formula & space group & functional & formation energy from the elements [eV per atom] \\
\hline
Si$_2$MoVN$_4$ & #156 & r2SCAN & -0.56 \\